DFT results

[r2SCAN] Rh₅ZrAs (P4/mmm, tetragonal): L* value = 78, CIELAB a* = -2, CIELAB b* = -3, C* (CIELAB color) = 4
[r2SCAN] Heusler AlHfCu₂: L* value = 75, CIELAB a* = 2, CIELAB b* = 15, C* (CIELAB color) = 15